Calculated properties

## BiSb3Se6 (space group P21/m)
r2SCAN+rVV10, harmonic results
highest phonon frequency from r2SCAN with van der Waals corrections: 218 1/cm
r2SCAN vibrational entropy at 298 K: 449 J/(mol K)
r²SCAN minimum phonon frequency (negative if imaginary, otherwise set to 0): 0 1/cm